First-principles data

Calculations on WNb₂Hf₂C₅ (space group R3m, rhombohedral) (+1.6% biaxial strain in the (0001) plane) with HSE12s yield a DOS near EF (about ±0.2 eV) of 0.206 states/eV per atom, a total energy per atom referenced to zero strain of 11.78 meV per atom and an average in-plane stress (σxx + σyy)/2 (tensile > 0) of 10.20 GPa.
With AM05, we obtain for CdZnSe2 (space group Amm2) a DOS near EF (about ±0.2 eV) of 0.119 states/eV per atom.
Calculations on SnMn₃Nb₂ (space group R3̄m, rhombohedral) (on the lattice of Nb2Mn3Ge) with BLYP yield a DOS near EF (about ±0.2 eV) of 1.036 states/eV per atom, a spin polarization ratio near the Fermi energy of 54.16 % and a highest spin magnetic moment among all atomic sites of 1.225 μ_B.
Calculations on Hf₃Ge₂ (space group P4/mbm, tetragonal) (-3.6% biaxial strain in the (001) plane, other dimensions held) with rSCAN yield a DOS near EF (about ±0.2 eV) of 0.582 states/eV per atom.